1. Ag2 Mn1 S4 Sn1 [I-42m, tetragonal]: DFT-PBEsol net moment 0.00 μB/formula unit
2. Fe8 Ga1 [Immm, orthorhombic]: DFT-HSE06 (remark: another spin order may be lower) net moment 21.79 μB/formula unit
3. LiB₃O₅ (lithium triborate) [P1, triclinic]: r2SCAN0 net moment 0.00 μB/formula unit
4. Dy4 N2 Se3 [C2/m, monoclinic]: DFT-r2SCAN (remark: 4f moments left out) net moment 0.00 μB/formula unit
5. As4 Ba5 Pd4 [Immm, orthorhombic]: DFT-r2SCAN net moment 0.00 μB/formula unit
6. Cl8 In2 Mn3 [C2/m, monoclinic]: DFT-r2SCAN net moment 0.00 μB/formula unit
7. Cu4HfTe4 [I-42m]: r2SCAN+rVV10 net moment 0.00 μB/formula unit
8. Gd2RuSi2 [C2/m]: DFT-r2SCAN net moment 0.00 μB/formula unit
9. Ta₂O₅ (tantalum pentoxide) [C2/m, monoclinic]: DFT-PBEsol net moment 0.00 μB/formula unit
10. Ni1 Pt1 [R-3m, rhombohedral]: DFT-PBEsol net moment 1.01 μB/formula unit
11. Be2 Cl2 I4 Zn1 [Ibam, orthorhombic]: r2SCAN+rVV10 net moment 0.00 μB/formula unit
12. O8 Sn3 Zn2 [C2/m, monoclinic]: DFT-r2SCAN net moment 0.00 μB/formula unit
13. Os3 Ru2 V1 [P-62m, hexagonal]: DFT-r2SCAN net moment 0.00 μB/formula unit
14. Ca3 H2 O4 [R-3m, rhombohedral]: r2SCAN+rVV10 net moment 0.00 μB/formula unit
15. MgFeRh4Al2 [P4/mmm]: DFT-r2SCAN net moment 4.5 μB/formula unit
16. Mn12F23 [Imm2]: r2SCAN+U+rVV10 net moment 9.00 μB/formula unit